DFT results

| crystal | space group | method | result |
|---|---|---|---|
| intermetallic CdYCu₄ | F4̄3m | PET-MAD-S 1.6 (machine-learned potential) | unit cell volume 364.3 Å³; number of formula units Z 4; volume per atom 15.18 Å³ |
| sodium yttrium oxide NaYO₂ | P6₃/mmc | BLYP | unit cell volume 118.5 Å³; number of atoms in the cell 8; volume per atom 14.81 Å³ |
| Al₅P₃As₂ | R3m | DFT (PBE) | unit cell volume (hexagonal axes) 656.7 Å³; number of formula units Z 3 |
| barium strontium bismuth oxide Ba₂Sr₄Bi₃O₂ | I4/mmm | MACE-MPA-0 (machine-learned potential) | unit cell volume 739.7 Å³; number of atoms in the cell 22 |
| Fe2IrPd | I4/mmm | r2SCAN meta-GGA | unit cell volume (Z = 2) 109.0 Å³ |
| cesium scandium zirconium nitride CsSc₄Zr₃N₈ | R3̄m | r2SCAN meta-GGA | unit cell volume (hexagonal axes, 48 atoms) 624.5 Å³ |
| Mg₂GaSbN₄ | Pc | r2SCAN+rVV10 | unit cell volume 204.8 Å³; number of atoms in the cell 16 |
| lanthanum vanadium oxide LaVO₄ | P2₁/c | PBE+U | unit cell volume (Z = 4) 342.0 Å³ |
| Fe8Sb3As | I4mm | DFT (PBEsol) | unit cell volume (24 atoms) 349.4 Å³ |
| cobalt telluride CoTe₂ | C2/m | DFT (PBEsol) | unit cell volume (Z = 6) 378.7 Å³; volume per atom 21.04 Å³ |
| scandium bismuth sulfide ScBiS₂ | C2/c | PET-OMat-S (machine-learned potential) | unit cell volume (Z = 4) 400.8 Å³; volume per atom 25.05 Å³ |
| intermetallic MgMoRh₂ | P4/mmm | BLYP | unit cell volume (Z = 1) 62.37 Å³; volume per atom 15.59 Å³ |